Computed values

Compound	Symmetry	Method	Result
AuIn2AsS2	I-4m2	PBEsol	volume of the conventional unit cell 301.3 Å³; number of atoms in the cell 12
Pt2AgZn	Pmm2	PBEsol	volume of the conventional unit cell 59.98 Å³; number of formula units Z 1
MgZn2Te3	Cmc2_1	PBEsol	volume of the conventional unit cell 712.1 Å³; number of formula units Z 4
CuGeTeO6	C2/c	r2SCAN	volume of the conventional unit cell 389.5 Å³; number of formula units Z 4
Pb4Ga	I4/mmm	PBE	volume of the conventional unit cell 294.4 Å³; number of formula units Z 2
Fe3Co2Al	P4/mmm	PBEsol	volume of the conventional unit cell 67.03 Å³; number of formula units Z 1
Bi2TiAlO6	I4/m	LDA	volume of the conventional unit cell 222.0 Å³; number of atoms in the cell 20; volume per atom 11.10 Å³
Gd4Pd4Ge3	C2/c	PBE+U	volume of the conventional unit cell 913.0 Å³; number of atoms in the cell 44; volume per atom 20.75 Å³
C3H9Cl4SSb	C2/c	r2SCAN+rVV10	volume of the conventional unit cell 2051 Å³; number of atoms in the cell 144
ScNaTe2	R3m	r2SCAN	volume of the conventional unit cell (hexagonal axes, Z = 3) 386.3 Å³
SrMgCuSi2	I-4m2	PBEsol	volume of the conventional unit cell (10 atoms) 191.3 Å³; volume per atom 19.13 Å³
LiAuTe	Fddd	MACE-MPA-0 (machine-learned potential)	volume of the conventional unit cell (48 atoms) 1287 Å³; volume per atom 26.80 Å³
La3Ru8B6	Fmmm	r2SCAN	volume of the conventional unit cell (Z = 4) 954.0 Å³; volume per atom 14.03 Å³
niobium germanium carbide MAX phase	P6_3/mmc	r2SCAN+rVV10	volume of the conventional unit cell (8 atoms) 114.1 Å³
LaAg2GeSi	I4mm	PBEsol	volume of the conventional unit cell (Z = 2) 196.3 Å³; volume per atom 19.63 Å³
CrMoO4(P2O7)	P21/m	r2SCAN+rVV10	volume of the conventional unit cell 372.0 Å³; number of formula units Z 2